First-principles data

barium germanide (Ba2Ge) (Pnma, #62), (1 0 0) surface, outermost layer Ba, subsurface Ba and 2 Ge; r2SCAN (remark: The ionisation energy lies outside the usual range, so it may be wrong); calculated surface bandgap E_g 0.19 eV
Bi6TeO12 (R-3), (21-34) surface, ending in 2 O over 2 O and Bi6TeO4; r2SCAN; calculated surface bandgap E_g 2.25 eV
cesium palladium hydride (Cs2PdH4) (P4_2/mnm, #136), (2 0 1) surface, outermost layer H, subsurface half a plane of Cs, H and Pd; r²SCAN+rVV10; calculated surface bandgap E_g 2.78 eV